First-principles data

r2SCAN predicts that monoclinic As3GeP2Sc6 (C2/m, no. 12) has an E_above_hull of 52 meV atom⁻¹, a crystal binding energy relative to isolated atoms of 5.08 eV atom⁻¹, a total density of states (TDOS) at EF of 0.21 per eV per atom, an unrenormalized Sommerfeld coefficient γ0 of 5.9 mJ/(mol K²) and a D_calc of 4.35 g cm⁻³.